1. copper(II) phosphate [P1̄, No. 2], at 300 K: r2SCAN median speed (heat carriers along the worst direction) 1.3 km/s, median lifetime (heat carriers along the worst direction) 5.3 ps
2. CaBe2N2 [I4/mcm], at 600 K: r2SCAN median speed (heat carriers along the best direction) 4.8 km/s, median lifetime (heat carriers along the best direction) 1.0 ps
3. Ag₂CdO₄ [I4₁/amd, No. 141], at 600 K: r2SCAN median speed (heat carriers along the worst direction) 1.3 km/s, median lifetime (heat carriers along the worst direction) 22 ps
4. α-NaMnO2 [C2/m], at 600 K: r²SCAN+U median speed (heat carriers along the worst direction) 2.4 km/s, median lifetime (heat carriers along the worst direction) 2.5 ps
5. yavapaiite-type BaGeO₈P₂, at 600 K: r2SCAN median speed (heat carriers along the worst direction) 2.3 km/s, median lifetime (heat carriers along the worst direction) 2.3 ps
6. IMnO₂Sr [Cmcm, No. 63], at 300 K: r²SCAN+U median speed (heat carriers along the worst direction) 1.5 km/s, median lifetime (heat carriers along the worst direction) 12 ps
7. As₂BaCrO₈ [C2/m, No. 12], at 300 K: r²SCAN+U median speed (heat carriers along the worst direction) 1.8 km/s, median lifetime (heat carriers along the worst direction) 5.1 ps
8. TaMoN [P4/nmm], at 600 K: r2SCAN median speed (heat carriers along the worst direction) 2.5 km/s, median lifetime (heat carriers along the worst direction) 19 ps
9. Cs₂Se₃Sn [C2/m, No. 12], at 300 K: r²SCAN+rVV10 median speed (heat carriers along the worst direction) 0.75 km/s, median lifetime (heat carriers along the worst direction) 2.8 ps
10. BaSn2O3 [Cmcm], at 300 K: r2SCAN median speed (heat carriers along the best direction) 1.7 km/s, median lifetime (heat carriers along the best direction) 3.8 ps
11. MnSe₄Zr [C2/m, No. 12], at 300 K: r²SCAN+rVV10 median speed (heat carriers along the best direction) 1.9 km/s, median lifetime (heat carriers along the best direction) 13 ps
12. BiInTe [Pnma, No. 62], at 600 K: r²SCAN+rVV10 median speed (heat carriers along the worst direction) 0.78 km/s, median lifetime (heat carriers along the worst direction) 21 ps
13. Na2TiO3 [C2/c], at 600 K: r2SCAN median speed (heat carriers along the worst direction) 2.5 km/s, median lifetime (heat carriers along the worst direction) 2.6 ps
14. MnAuO3 [P21/m], at 300 K: r²SCAN+U median speed (heat carriers along the worst direction) 1.8 km/s, median lifetime (heat carriers along the worst direction) 46 ps
15. MnNiS₄ [C2/m, No. 12], at 300 K: r²SCAN+rVV10 median speed (heat carriers along the best direction) 2.9 km/s, median lifetime (heat carriers along the best direction) 20 ps
16. Ge₃O₄ [Pbam, No. 55], at 300 K: r2SCAN median speed (heat carriers along the worst direction) 2.0 km/s, median lifetime (heat carriers along the worst direction) 22 ps
17. gillespite II (BaFeO₁₀Si₄), at 300 K: r²SCAN+U median speed (heat carriers along the best direction) 1.7 km/s
18. RhS₄Sb [C2/m, No. 12], at 600 K: r²SCAN+rVV10 median speed (heat carriers along the best direction) 3.0 km/s, median lifetime (heat carriers along the best direction) 12 ps
19. DyAsSe [Pnma], at 600 K: r2SCAN median speed (heat carriers along the best direction) 1.6 km/s, median lifetime (heat carriers along the best direction) 4.3 ps
20. Au₂LaO₁₆S₄ [C2/m, No. 12], at 300 K: r2SCAN median speed (heat carriers along the worst direction) 1.3 km/s, median lifetime (heat carriers along the worst direction) 9.3 ps
21. CdCsDySe₃ [Cmcm, No. 63], at 300 K: r²SCAN+rVV10 median speed (heat carriers along the best direction) 1.2 km/s, median lifetime (heat carriers along the best direction) 9.1 ps
22. Ag₂Ba₂Se₅Th [C2/m, No. 12], at 300 K: r²SCAN+rVV10 median speed (heat carriers along the best direction) 1.3 km/s, median lifetime (heat carriers along the best direction) 8.2 ps
23. BaCO3 [R3m], at 300 K: r2SCAN median speed (heat carriers) 2.3 km/s
24. SrFe3O(PO4)3 [P21/m], at 300 K: r²SCAN+U median speed (heat carriers along the best direction) 2.2 km/s, median lifetime (heat carriers along the best direction) 5.9 ps